{"compound": "Rb2MgSnTe4", "space_group": "I-42m", "method": "r2SCAN+rVV10", "4p-projected electron count per Rb site in the occupied bands": 6.0, "mean energy of the filled rubidium 4p states measured from the valence band edge [eV]": -10.84, "5s-projected electron count per Sn site in the occupied bands": 1.4, "mean energy of the filled tin 5s states measured from the valence band edge [eV]": -7.36, "5p-projected electron count per Sn site in the occupied bands": 2.3, "5s-projected electron count per Te site in the occupied bands": 1.8}
{"compound": "Li2BaSiO4", "space_group": "P63cm", "method": "r2SCAN meta-GGA", "remark": "signs depend on the cell's orientation", "Pockels tensor component r33 (electronic part) [pm/V]": 0.96, "Pockels tensor component r51 (electronic part) [pm/V]": -0.25, "Pockels tensor component r13 (electronic part) [pm/V]": -0.25}
{"compound": "Nb2Ru3Sn2", "space_group": "R3m", "method": "r2SCAN shifted to the HSE06 gap", "calculated onset–gap separation (E_onset − E_gap) [eV]": 0.75, "direct absorption onset at α = 10 μm⁻¹ [eV]": 1.69, "direct optical absorption coefficient α at λ = 589 nm [per μm]": 53, "photovoltaic efficiency limit of a 0.5 μm film from direct optical transitions [%]": 11.6}
{"compound": "LiY2RuO6", "space_group": "C2/m", "method": "r2SCANh", "largest on-site spin moment [μB]": 2.136}